{"formula": "MnFe2Pt3", "sg": "P2/m", "xc": "PBEsol", "remark": "not the ground state", "density of states within about 0.2 eV of the Fermi level [states/eV per atom]": 0.734, "spin polarisation near the Fermi level [%]": -9.76, "shear modulus (Hill average) [GPa]": 97.25, "Young's modulus (Hill average) [GPa]": 252.2, "largest spin moment on one atom [μB]": 3.508, "Poisson's ratio (Hill average)": 0.297}
{"formula": "orthorhombic MoIr5", "sg": "Cmmm, orthorhombic", "case": "at 16 GPa", "xc": "AM05", "density of states within about 0.2 eV of the Fermi level [states/eV per atom]": 0.702}
{"formula": "hexagonal SrAuAs", "sg": "P-6m2, hexagonal", "case": "(11-20) facet, 11.0 Å film", "xc": "MS-B86bl", "density of states within about 0.2 eV of the Fermi level [states/eV per atom]": 0.175}
{"formula": "monoclinic ordered PtSn0.5Si0.5", "sg": "P21/m, monoclinic", "case": "on the lattice of Pt2GaSi", "xc": "PBEsol", "density of states within about 0.2 eV of the Fermi level [states/eV per atom]": 0.286}
{"formula": "trigonal Ti2Ru", "sg": "P-3m1, trigonal", "xc": "HSE06", "density of states within about 0.2 eV of the Fermi level [states/eV per atom]": 0.409, "spin polarisation near the Fermi level [%]": 14.92, "largest spin moment on one atom [μB]": 1.447}
{"formula": "tetragonal YZnNiGe2", "sg": "I-4m2, tetragonal", "xc": "PBEsol", "density of states within about 0.2 eV of the Fermi level [states/eV per atom]": 0.224, "shear modulus (Hill average) [GPa]": 56.70, "Young's modulus (Hill average) [GPa]": 145.8, "elastic constant C11 [GPa]": 185.4, "elastic constant C12 [GPa]": 64.50, "elastic constant C13 [GPa]": 81.39}
{"formula": "cubic ordered Al0.75In0.25Se", "sg": "Pm-3m, cubic", "case": "-0.8% uniaxial strain along [110]", "xc": "LDA", "remark": "doubtful", "density of states within about 0.2 eV of the Fermi level [states/eV per atom]": 0.494}
{"formula": "Y4CoPd", "sg": "C2/c", "case": "(001) surface, 10.2 Å film", "xc": "BEEF-vdW", "density of states within about 0.2 eV of the Fermi level [states/eV per atom]": 1.164}